- CaPtPdIn (space group F-43m): r²SCAN cell volume V 302.8 Å³, number of formula units Z 4
- Lu2Mg3Pd5 (space group R-3m): r²SCAN cell volume V (hexagonal axes, 30 atoms) 530.1 Å³
- In3NPAs (space group P3m1): r²SCAN cell volume V 138.0 Å³, number of formula units Z 1, volume per atom 23.00 Å³
- Y3PdZn2 (space group P4/mmm): PET-OMat-S (machine-learned potential) cell volume V 134.6 Å³, number of atoms in the cell 6, volume per atom 22.44 Å³
- SrBrCl (space group Pnma): r²SCAN cell volume V (Z = 4) 331.9 Å³, volume per atom 27.66 Å³
- MnRhSi (space group Pnma): r²SCAN cell volume V 166.9 Å³, number of atoms in the cell 12, volume per atom 13.91 Å³
- Ga2AlP2Sb (space group Imm2): GGA-PBEsol cell volume V (Z = 2) 273.0 Å³, volume per atom 22.75 Å³
- L12 uranium trialuminide: vdW-DF3-opt2 cell volume V 77.12 Å³, number of formula units Z 1
- Ca2Ir4CuGe3 (space group P-4m2): r²SCAN cell volume V (10 atoms) 176.1 Å³
- GaAl5SbAs5 (space group Pmm2): GGA-PBEsol cell volume V 286.1 Å³, number of formula units Z 1, volume per atom 23.84 Å³
- Ca3Mg3In2 (space group P-62m): PET-OMAD-S (machine-learned potential) cell volume V 229.1 Å³, number of formula units Z 1, volume per atom 28.64 Å³
- PdS2 (palladium disulfide) (space group C2/c): r²SCAN cell volume V (12 atoms) 220.7 Å³
- Na2ScFeO4 (space group P2/m): r²SCAN cell volume V (8 atoms) 88.74 Å³
- CuIn (space group P63/mmc): GGA-PBEsol cell volume V 72.99 Å³, number of formula units Z 2, volume per atom 18.25 Å³
- alpha-BaZr(PO4)2: r2SCAN+rVV10 cell volume V 353.0 Å³, number of formula units Z 2, volume per atom 14.71 Å³
- TiAlN2 (space group P3m1): r²SCAN cell volume V (Z = 1) 45.45 Å³, volume per atom 11.36 Å³
- MoAg (space group Cmmm): GGA-PBE cell volume V (4 atoms) 66.41 Å³, volume per atom 16.60 Å³
- InCu3Ni2Sn2 (space group C2/m): GGA-PBEsol cell volume V 239.3 Å³, number of atoms in the cell 16
- Cu5RuAl6 (space group Cmmm): HSE cell volume V 316.0 Å³, number of formula units Z 2, volume per atom 13.17 Å³
- TiRh2 (space group Cmmm): HSE cell volume V 168.7 Å³, number of atoms in the cell 12, volume per atom 14.05 Å³
- Zr8N3O2 (space group C2/m): GGA-PBEsol cell volume V (Z = 2) 375.7 Å³
- Fe(OH)2F (space group Cc): r²SCAN cell volume V (24 atoms) 213.6 Å³
- RbTaF6 (rubidium hexafluorotantalate) (space group Cmcm): r²SCAN cell volume V (32 atoms) 951.7 Å³
- Li2TbSbS4 (space group P2/m): r²SCAN cell volume V 164.4 Å³, number of formula units Z 1, volume per atom 20.55 Å³
- MnNiGe (space group P63/mmc): r²SCAN (remark: doubtful) cell volume V 78.46 Å³, number of formula units Z 2
- LiRh2P2 (space group P-4m2): r²SCAN cell volume V 89.25 Å³, number of atoms in the cell 5
- Li3VO4 (lithium orthovanadate) (space group P2/c): r²SCAN cell volume V 133.7 Å³, number of atoms in the cell 16, volume per atom 8.354 Å³
- A-type yttrium oxide: LDA+SOC cell volume V (5 atoms) 64.40 Å³, volume per atom 12.88 Å³
- Al2Ge2Se2S3 (space group P3m1): rev-vdW-DF2 cell volume V 181.9 Å³, number of formula units Z 1, volume per atom 20.21 Å³
- Sn7SiO4 (space group P-4): r²SCAN cell volume V 319.7 Å³, number of formula units Z 1
- cubic cobalt(II) oxide (space group Fm-3m): r2SCAN+U cell volume V 77.36 Å³, number of formula units Z 4
- Ti4MoCo (space group Cmmm): r²SCAN cell volume V (Z = 2) 187.4 Å³